With r2SCAN+rVV10, we obtain for Rb2NiF6 [Fm-3m] an E_form of -2.53 eV atom⁻¹.

Calculations on In₈PdLa₂ [P4/mmm] with DFT (r2SCAN) yield a net spin moment of 0.00 μB per atom.

With r2SCAN+rVV10, against HSE06's band edges, we obtain for H at an interstitial site (Hᵢ) in MgLu₂Te₄ [Fd3̄m] a defect donor level below the conduction band edge of 0.60 eV, an acceptor level of interstitial hydrogen above the valence-band maximum of 0.76 eV and a depth of the deepest CTL from the closest band edge of 0.60 eV.

Calculations on InScN₂ [R3̄m] (P = 8 GPa) with DFT (PBE) yield a static dielectric constant of 39.4.